{"formula": "Sr2ScBi2", "sg": "Ibam", "xc": "r2SCAN+rVV10", "energy offset ΔE to the next same-spin valence band [eV]": 0.00}
{"formula": "NaNpW2O8", "sg": "I-4", "xc": "r²SCAN", "energy offset ΔE to the next same-spin valence band [eV]": 0.00}